{"compound": "NiICl", "space_group": "C2/m, #12", "method": "r²SCAN+U+rVV10", "calculated bandgap [eV]": 1.6}
{"compound": "xenotime-type ScAsO4", "system": "Si on the As site (SiAs), in the growth regime where the defect forms most readily", "method": "r²SCAN with HSE06 band edges", "remark": "further charges may be stable", "formation energy with the Fermi level at midgap [eV]": 0.31}
{"compound": "La2Cu2Si", "space_group": "C2/m, #12", "method": "r²SCAN", "spontaneous magnetization [T]": 0.025, "spin polarization at the Fermi level [%]": 11}
{"compound": "AgInBi", "space_group": "F-43m, #216", "system": "(110) surface plane, 4.8-Å-thick slab", "method": "r²SCAN+SOC", "E_surf [J/m2]": 0.4}
{"compound": "CuInCr4Se8", "space_group": "F-43m, #216", "system": "neutral In-site vacancy (VIn), In-rich", "method": "r²SCAN", "formation energy of the unrelaxed defect [eV]": 2.82}
{"compound": "MoNi4Pt3", "space_group": "I4/mmm, #139", "method": "r²SCAN", "Mo 4d PDOS at E_F (states/eV/Mo atom)": 1.61, "Ni 3d PDOS at E_F (states/eV/Ni atom)": 0.85, "Pt 5d PDOS at E_F (states/eV/Pt atom)": 0.54}
{"compound": "ScAl3(100) (Pm-3m) on Sc2Se3(111) (Fddd)", "method": "r²SCAN+rVV10 with HSE06 band edges", "remark": "this method failed a lab check: a barrier's change between two metals on one substrate", "φ_Bn [eV]": 0.18, "φ_Bp [eV]": 1.07}
{"compound": "BaAg2CrS4", "space_group": "I222, #23", "method": "r²SCAN + spin-orbit coupling", "orbital magnetic moment of silver with spins along c [μ_B]": 0.005, "orbital magnetic moment of chromium with spins along c [μ_B]": -0.022, "m_orb(Ag) for M ∥ a [μ_B]": 0.002, "m_orb(Cr) for M ∥ a [μ_B]": -0.019}
{"compound": "CaCe2Te4", "space_group": "I-42d", "method": "r²SCAN+rVV10", "size of the spin moment per cerium atom with spin-orbit interaction included [μ_B]": 1.03}
{"compound": "CsNpO2(CO3)", "space_group": "P63/mmc, #194", "method": "r²SCAN", "energy above hull (E_hull) [meV per atom]": 0.0, "atomization energy per atom [eV/atom]": 5.90, "calculated density [g/cm^3]": 5.54, "formation energy with SOC [eV/atom]": -2.547}
{"compound": "Co2O(PO4)", "space_group": "C2/c", "method": "r²SCAN+U shifted to the HSE06 gap", "refractive index n for 589 nm light polarised nearly normal to the b–c plane": 2.13, "refractive index at 589 nm for light polarized along b": 2.29, "RI at 589 nm (4° from the c axis)": 2.86}
{"compound": "In2GeSe", "space_group": "I-42d, #122", "system": "N on the Se site (NSe), in the growth regime where the defect forms most readily", "method": "r²SCAN+rVV10 with HSE06 band edges", "formation energy with the Fermi level at midgap [eV]": 2.18}
{"compound": "Al4SiO8", "space_group": "C2/m, #12", "system": "(001) plane strained biaxially by -2.4%", "method": "PBEsol", "average volume per atom [A^3/atom]": 9}
{"compound": "ZrV8W3", "space_group": "P3m1, #156", "method": "r²SCAN", "Zr 4d PDOS at E_F (states/eV/Zr atom)": 0.20, "V 3d PDOS at E_F (states/eV/V atom)": 0.56, "W 5d PDOS at E_F (states/eV/W atom)": 0.24}
{"compound": "Pd4Se", "space_group": "P-421c", "method": "r²SCAN+rVV10", "G-modulus [GPa]": 42, "Young modulus [GPa]": 115}
{"compound": "Na2Mn2S3", "space_group": "C2/c, #15", "method": "r²SCAN shifted to the HSE06 gap", "static index of refraction (electronic only)": 2.12, "high-frequency relative permittivity": 4.47, "real refractive index (589 nm)": 2.21, "birefringence Δn at long wavelengths": 0.073, "optical birefringence at 589 nm": 0.091, "Abbe no.": 15}
{"compound": "Y5Sn3 on α-Ga2O3(0001)", "method": "r²SCAN", "interface energy per unit area [J/m2]": -4.41}
{"compound": "h-BN", "space_group": "P63/mmc", "system": "Al on B's site next to Al on B's site", "method": "HSE06", "remark": "Al_B–Al_B(0) has rearranged away from the named sites", "magnetic moment (q = 0) [μ_B]": 0}
{"compound": "MgAg12Al6", "space_group": "R-3, #148", "method": "r²SCAN", "C15 [GPa]": -16.2}
{"compound": "ZrPt2Zn3", "space_group": "P6/mmm, #191", "method": "r²SCAN", "C11 [GPa]": 259, "C12 [GPa]": 126, "C13 [GPa]": 105, "C33 [GPa]": 307, "C44 [GPa]": 53.9}
{"compound": "K4IrO6", "space_group": "R-3c, #167", "method": "HSE06", "calculated bandgap [eV]": 1.4}
{"compound": "Bi2RuScO6", "space_group": "P4/mmm", "method": "LDA", "DOS near E_F (about ±0.2 eV) [states/eV per atom]": 0.523, "maximum site-projected spin moment [μ_B]": 0.000}
{"compound": "CaScBi", "space_group": "P4/nmm, #129", "method": "r²SCAN", "maximum on-site magnetic moment [μ_B]": 0.67, "spontaneous magnetization [T]": 0.00, "abs(P(E_F)) [%]": 0.00, "energy change from FM to the most stable non-FM ordering [meV per magnetic atom]": -5}
{"compound": "NaAuCdS2", "space_group": "P3m1, #156", "method": "PET-OMat-S (machine-learned potential)", "E_f [eV/atom]": -0.6}
{"compound": "La3Ag2Au", "space_group": "Cmmm, #65", "method": "r²SCAN", "wavelength of the dip in R(λ) [nm]": 610, "reflectance at the dip minimum [%]": 53}
{"compound": "Co2NiCuN", "space_group": "P4/mmm, #123", "method": "r²SCAN", "real relative permittivity (n² − k²) at 633 nm": -0.16, "imaginary permittivity ε″ at 633 nm": 17}
{"compound": "SrCu2GeS4", "space_group": "I-42m, #121", "system": "using the CaCu2GeS4 cell parameters", "method": "HSE06", "mean nearest-neighbour distance [Å]": 2.317, "average nearest-neighbor distance at the 4-coordinate Sr site [Å]": 2.833}
{"compound": "CrFe2AlC", "space_group": "P4/mmm, #123", "method": "r²SCAN", "magnetization M [μ_B/atom]": 0.1}
{"compound": "Mg6Ag3Ga", "space_group": "P21/m, #11", "method": "r²SCAN", "DOS at E_F [per eV per atom]": 0.27}
{"compound": "Si0.66B0.34O1.7N0.09 glass", "method": "r²SCAN", "remark": "a learned potential made the glass", "static dielectric constant": 3.761}
{"compound": "HgCdTeS", "space_group": "Pmc21, #26", "method": "r²SCAN+rVV10", "E_f [eV/atom]": -0.4}
{"compound": "Pm-3m TmIn3(111) on P63/mmc Li3P(0001)", "method": "r²SCAN+rVV10 with HSE06 band edges", "remark": "this method failed a lab check: a barrier's change between two metals on one substrate; 4f levels left out", "φ_Bn [eV]": 0.21, "φ_Bp [eV]": 1.08}